DFT results

According to r²SCAN+U, FeO₆TeTl [P3̄1c, no. 163] has a K/G of 2.54, a longitudinal wave velocity of 5.54 km/s, a transverse speed of sound of 2.82 km/s, a Debye sound velocity vD of 3.16 km/s, a Debye characteristic temperature of 408 K and a minimum lattice thermal conductivity of 1.2 W m-1 K-1.

According to DFT-PBEsol, a substitutional nickel impurity at the manganese site in AgCu₂MnSe₄ [I4̄2m, no. 121] (substitution level 1/4) has a DOS within ~0.4 eV of EF of 0.599 states/eV per atom, a spin polarisation of the electronic states near the Fermi level of 24.58 %, a net magnetic moment of the simulation cell (spin only) of 7.151 μ_B and a maximum atom-resolved spin moment of 2.862 μ_B.

According to r²SCAN+rVV10, Ba₆In₂O [C2/m, no. 12] (remark: the magnetic order is undecided) has a max. atomic moment of 0.03 μ_B, a magnetic polarization J of 0.03 T and a magnitude of the spin polarization at the Fermi level of 4 %.

According to r²SCAN+rVV10 with HSE06 band edges, P42/mnm RuO2(100) on R-3m KNdS2(10-14) (remark: this method failed a lab check: a barrier's change between two metals on one substrate; 4f levels left out) has a barrier height ΦBn of 1.99 eV and a barrier height ΦBp of 1.08 eV.

According to DFT-r2SCAN, the (001) facet of CCeCr₂Si₂ [P4/mmm, no. 123] (top layer Ce, then Si) has an E_vac − EF of 2.45 eV.

At the DFT-r2SCAN level, Al₈Au₃Y₃ [C2/m, no. 12] shows a shear modulus of 49.2 GPa, a Young modulus of 127 GPa, a Poisson ratio (ν) of 0.29, a ρ of 6.70 g cm⁻³, a B of 98.0 GPa and a universal anisotropy factor AU of 0.66.

At the rev-vdW-DF2 level, C54 TiGe2 [Fddd] shows a ΔEf of -0.47 eV/atom.

At the r²SCAN-L level, Pt2VS6 [C2/m] shows a net magnetic moment μ of 0.11 Bohr magnetons per atom.

At the r²SCAN+rVV10 level, La2AuSe [Cmcm] shows a mean Bader charge on lanthanum atoms of 1.52 e, a mean Bader charge on gold atoms of -1.53 e and a mean Bader charge on selenium atoms of -1.51 e.

According to vdW-DF-cx, LaPtSi [I4₁md, no. 109] ((001) in-plane biaxial strain of -1.5%) has a V/N of 21.6 Å3/atom.

At the r²SCAN+rVV10 level, C₁₂H₁₂O₂ [P2₁/c, no. 14] shows an energy above the hull (EAH) of 187 meV per atom, a crystal binding energy relative to isolated atoms of 5.01 eV/atom and a ρ of 1.43 g cm⁻³.

According to DFT-r2SCAN, Ga₈SnZn₆ [R3̄, no. 148] has an interband ε2 at 0.5 eV of 244, an interband ε2 at 0.75 eV of 146, an interband ε2 at 1 eV of 88, an interband ε2 at 1.25 eV of 63, an interband ε2 at 1.5 eV of 49 and an interband ε2 at 2 eV of 29.

According to MACE-MPA-0 (machine-learned potential), BIn₅P₄Sb₂ [Cm, no. 8] has a V/N of 26.6 Å3/atom.

According to DFT-r2SCAN, HgO₆PtSr₃ [R3̄c, no. 167] has an energy above the hull (EAH) of 0.0 meV per atom, a crystal binding energy relative to isolated atoms of 4.63 eV/atom, a ρ of 7.87 g cm⁻³ and a ΔEf with SOC of -2.036 eV/atom.

According to HSE06+SOC, ZnInF3 [Cmcm] has a S (undoped, 600 K) of 9 μV K⁻¹ and a S (undoped, 900 K) of -12 μV K⁻¹.

According to r²SCAN+rVV10, Au₃La₃Sb₄ [I4̄3d, no. 220] (calculated at 300 K) has an ω at 50% κph accumulation (100 nm grains) of 34 cm^-1 and an ω at 90% κph accumulation (100 nm grains) of 92 cm^-1.

According to DFT-PBEsol, Au₂RhRu [I4̄m2, no. 119] has a DOS within ~0.2 eV of EF of 1.458 states/eV per atom, an average vF of 2.234 10⁵ m/s, a GH of 70.32 GPa, a VRH Young's modulus of 192.1 GPa, a second-order elastic constant C11 of 301.7 GPa and a second-order elastic constant C12 of 217.3 GPa.

According to DFT-r2SCAN, HfN₄NbSc₂ [P2/m, no. 10] has a perceptual lightness L* of 84, an a* of -3, a CIE b* of 46 and a chroma in the CIE L*a*b* colour space of 47.

At the PET-OMAD-S (machine-learned potential) level, RuAu [P-3m1] shows a minimum optical phonon frequency ω_min at the Γ point (imaginary modes negative) of 40.88 cm^-1.

According to DFT-PBEsol, GeSSeSn [Pmmn, no. 59] (1 GPa) has a minimum optical phonon frequency ω_min at the Γ point (imaginary modes negative) of -47.81 cm^-1.

According to r²SCAN+rVV10, Ba2MnSe3 [Pnma] has an rms displacement of Se along the a axis at 298 K of 0.106 Å, a u_rms(Se) along b at 298 K of 0.103 Å and an rms thermal displacement of Se atoms parallel to c at 298 K of 0.105 Å.

According to DFT (LDA), Pt₂W [I4/mmm, no. 139] (remark: doubtful) has an average vF of 2.332 10⁵ m/s.

At the DFT-r2SCAN level, Heusler Au₂InY shows a ΔSC of 0.27 meV, a relative spread of the superconducting gap of 42 %, a London penetration depth λL of 40 nm, a coherence length in the superconducting state of 410 nm, a phonon-enhanced Sommerfeld coefficient of 6.3 mJ/(K² mol of formula units) and a Fermi-level density of states g(EF) summed over spin of 0.39 per eV per atom.

According to EAM (force field), Ti4W5 [P-3m1] has a second-order elastic constant C44 of 87.92 GPa, a ν (Hill average) of 0.303, a speed of sound (longitudinal, polycrystalline) of 5.370 km/s, a speed of sound (shear waves, polycrystal) of 2.856 km/s and a Debye temperature from elastic constants of 372.5 K.

At the HSEsol level, Se₆TaTi₂ [C2/m, no. 12] ((001) in-plane biaxial strain of -3.6%) shows a theoretical VBM–CBM gap of 0.00 eV.

According to DFT-r2SCAN, C₂MnY [Amm2, no. 38] has an unscreened plasma frequency of 3.02 eV, an RMS Fermi velocity of 3.87 ×10⁵ m/s, a bulk resistivity × electron mean free path of 21.7 ×10⁻¹⁶ Ω m², a plasma frequency along the direction where it is lowest of 2.33 eV, a maximum Drude plasma frequency of 3.54 eV and a resistivity–mean free path product along the best axis of 16.9 ×10⁻¹⁶ Ω m².

According to DFT-HSE06, a substitutional carbon impurity at the nitrogen site in GeN₄SiZn₂ [I4̄, no. 82] has a trap level Et − Ev (0/−) of 1.66 eV and a trap depth Ec − Et (0/−) of 2.34 eV.

At the DFT-r2SCAN level, PtSn₂Y₃ [Pnma, no. 62] shows a ΔEf of -1.02 eV/atom.

According to r²SCAN+SOC, a substitutional phosphorus impurity at the tellurium site (site 2 of 7) in Mo₂SeTe₇Ti₂ [P3m1, no. 156] (substitution level 1/21) (remark: doubtful: it includes the strain energy of another functional's geometry) has a substitutional energy of 0.52 eV.

According to r²SCAN+rVV10, BiGaIn₂ [P4/mmm, no. 123] has an average QTAIM atomic volume of In of 24.2 Å3, an average QTAIM atomic volume of Ga of 21.3 Å3 and an average QTAIM atomic volume of Bi of 31.4 Å3.

At the DFT-HSE06 level, Mg₄PtRuSi₂ [P6̄m2, no. 187] shows a theoretical VBM–CBM gap of 0.00 eV.

At the DFT-r2SCAN level, Ti2NbGa [Cmcm] shows a perceptual lightness L* of 79, an a* of -1, a CIE b* of 2 and a chroma in the CIE L*a*b* colour space of 2.